DFT results

formula  symmetry  functional  result
orthorhombic CeMoO3  Pnma, no. 62  r2SCAN+U  cell volume V (Z = 4) 265.6 Å³; volume per atom 13.28 Å³
C2H6Cl5TaTe  Cmc21  HSE06+D3  unit cell volume 1111 Å³; number of atoms in the cell 60
monoclinic Cu2ZnSiO4  C2/m, no. 12  SevenNet-l3i5 (machine-learned potential)  cell volume V (16 atoms) 172.5 Å³
tetragonal palladium oxide  -  DFT (LDA)  cell volume V 47.64 Å³; number of atoms in the cell 4; volume per atom 11.91 Å³
Li7ONS  I4mm  r2SCAN+rVV10  volume of the conventional unit cell 200.4 Å³; number of atoms in the cell 20
orthorhombic Cd2STe  Pmmn, no. 59  PET-MAD-S 1.6 (machine-learned potential)  unit cell volume 192.5 Å³; number of formula units Z 2; volume per atom 24.07 Å³
K2PtF6  P-3m1  DFT-HSE06  unit cell volume (Z = 1) 139.1 Å³
orthorhombic RbCu2VS4  Ama2, no. 40  DFT-r2SCAN  unit cell volume 736.3 Å³; number of atoms in the cell 32